Simulation summary

1. Au2Ga2GeO6 (C2/m, No. 12), at 9 GPa: PET-OMat-S (machine-learned potential) mean atomic volume 12.4 Å³/atom
2. Co4Ge4Ta (P21, No. 4): DFT (r2SCAN) mean atomic volume 13.9 Å³/atom
3. BCdLiN2 (I-4m2, No. 119): hybrid DFT (HSE06) mean atomic volume 14.7 Å³/atom
4. F18Nb2TaZn3 (Immm, No. 71): DFT (r2SCAN) mean atomic volume 16.0 Å³/atom